Sc3PdGa5 (P-62m, no. 189) | r2SCAN meta-GGA | shear modulus μ: 70.7 GPa | Young modulus: 174 GPa | ν: 0.23 | mass density: 6.27 g/cc | bulk modulus B: 106 GPa | universal anisotropy index (5G_V/G_R + K_V/K_R − 6): 0.17
Sr2IrZn7 (P-4m2, no. 115) | r2SCAN meta-GGA | unscreened free-electron (Drude) plasma energy: 4.90 eV | smallest principal Drude plasma energy ħω_p: 2.67 eV | energy of the lowest-lying plasmon: 11.48 eV | plasmonic figure of merit −ε′/ε″ at 633 nm: 0.95 | solar absorptance of an opaque sample: 29 % | visible transmittance T_vis at a film thickness of 10 nm: 33 %
SrMg2Pd (Cmcm) | HSE06 hybrid DFT | heat of formation: -0.51 eV atom⁻¹
AgCuIn2S4 (I-42m, no. 121) | N12 (remark: without LO-TO splitting) | ω_max(Γ): 325 1/cm
CoCuGe (P4/nmm, no. 129) | r2SCAN meta-GGA | real part ε_1 of the complex permittivity for 633 nm light: -3.7 | imaginary part of the dielectric function at 633 nm: 23
Hf2ZrGe2 (P4/mbm, no. 127) | r2SCAN meta-GGA | mass density: 10.37 g/cc | decomposition energy (negative if stable): 4 meV per atom | atomisation energy per atom: 6.05 eV atom⁻¹ | density of states at the Fermi level: 0.67 per eV per atom
V3MnFe (C2/m, no. 12) | r2SCAN meta-GGA | shortest V–Mn distance: 2.47 angstrom | shortest V–Fe distance: 2.48 angstrom
Y2BiIrO8 (Cmmm, no. 65) | r2SCAN meta-GGA | phonon cutoff frequency: 757 1/cm | DOS-weighted average phonon frequency ω_av: 334 1/cm | Θ_D from the first moment of the phonon DOS: 642 K | largest phonon band gap: 0 1/cm | zero-point vibrational energy: 62.2 meV per atom | specific heat c_v at 298 K: 0.333 J/g·K
AlGaAs2(110) covered by ScIn3 | r2SCAN meta-GGA | interfacial energy σ: 0.44 J/m²
Ba2PdGa2 (C2/m, no. 12) | PET-MAD-S 1.6 (machine-learned potential) | atomic volume: 29.4 Å^3/atom
Ca3BSbO3 (P63/mmc, no. 194) | r2SCAN meta-GGA (remark: without LO-TO splitting) | ω_max(Γ): 1274 1/cm
AlNb4Te8 (R3m) | HSE06 hybrid DFT | calculated bandgap: 0.72 eV